compound & symmetry & theory & result \\
\hline
Ni$_5$Al$_3$ & Pbam & r2SCAN & cell volume 181.4 Å³; number of atoms in the cell 16 \\
NbTaC2 & R-3m & PBEsol & cell volume V (hexagonal axes) 131.8 Å³; number of formula units Z 3 \\
YHfBe2Si2 & P-3m1 & r2SCAN & unit cell volume (Z = 1) 93.90 Å³ \\
InGa$_3$Te$_4$ & P3m1 & PBE+D3(BJ) & unit cell volume 249.0 Å³; number of formula units Z 1 \\
BiSbO$_2$S & Pnma & r2SCAN+D4 & volume of the unit cell (Z = 4) 401.4 Å³ \\
VHfS4 & P2/m & PBE+D3(BJ) & volume of the unit cell (6 atoms) 113.2 Å³; volume per atom 18.86 Å³ \\
Sr$_2$Cd$_2$As$_3$ & C2/m & r2SCAN+rVV10 & conventional cell volume (Z = 4) 730.0 Å³ \\
Ba$_2$ZrSnO$_6$ & Fm$\bar{3}$m & PBEsol & unit cell volume 571.1 Å³; number of atoms in the cell 40 \\
B2 IrAl & Pm$\bar{3}$m & PET-OMAD-S (machine-learned potential) & unit cell volume 26.71 Å³; number of atoms in the cell 2 \\
Heusler UNi$_2$In & - & HISS & unit cell volume (Z = 4) 275.8 Å³ \\
antifluorite Na$_2$S & - & PBE & cell volume V (Z = 4) 284.7 Å³; volume per atom 23.72 Å³ \\
Sn$_2$GeSiO$_8$ & R3m & MACE-MPA-0+D3(BJ) (machine-learned potential) & cell volume (hexagonal axes) 863.9 Å³; number of atoms in the cell 36; volume per atom 24.00 Å³ \\